{"formula": "monoclinic copper indium aluminum oxide (CuIn2Al3O8)", "sg": "Cm", "xc": "MACE-MPA-0 (machine-learned potential)", "unit cell volume (28 atoms) [Å³]": 318.3}
{"formula": "monoclinic cesium potassium osmium bromide (CsKOsBr6)", "sg": "C2", "xc": "r²SCAN+rVV10", "cell volume V [Å³]": 691.9, "number of atoms in the cell": 18, "volume per atom [Å³]": 38.44}